## tetragonal Sr2Ag3In4Sn [P-4m2, #115]
r²SCAN results
field gradient Vzz (Sr): 2.82 ×10²¹ V/m²
field gradient's asymmetry (Sr): 0.61
quadrupole coupling size (Sr): 20.8 MHz
highest NQR line (Sr): 3.36 MHz
field gradient Vzz (Sn): -6.75 ×10²¹ V/m²
field gradient's asymmetry (Sn): 0.00

## orthorhombic Y2MgCo2 [Immm, #71]
r²SCAN results
mean field temperature: 626 K

## rock-salt ZrC [Fm-3m, #225], -3% equibiaxial strain in (110)
GGA-PBEsol results
lowest optical phonon at the zone centre (negative if imaginary): 431.6 cm⁻¹

## cubic La6Zn23Ge [Fm-3m, #225]
r²SCAN results
electrons per atom (filled shells, Ge 4s): 1.3
band centre from the Fermi level (filled shells, Ge 4s): -7.38 eV
electrons per atom (filled shells, Ge 4p): 3.0
band centre from the Fermi level (filled shells, Ge 4p): -1.22 eV